DFT results

- Ca₂Ni₇ZnP₃ (I4̄m2), neutral zinc monovacancy (VZn), μ_Zn at the Zn-rich limit: r²SCAN formation energy 2.52 eV